Simulation summary

Mg2CdTeSe2 in Cmc21 (at 300 K) was studied in r²SCAN+rVV10, where its frequency ω at which the normalized cumulative κ_L reaches 50% equals 28 cm⁻¹ and its frequency ω at which the normalized cumulative κ_L reaches 90% equals 91 cm⁻¹.

BaCoNb₂O₈ in P1̄ (T/K = 600) was studied in r²SCAN+U, where its frequency ω at which the normalized cumulative κ_L reaches 50% equals 65 cm⁻¹ and its frequency ω at which the normalized cumulative κ_L reaches 90% equals 622 cm⁻¹.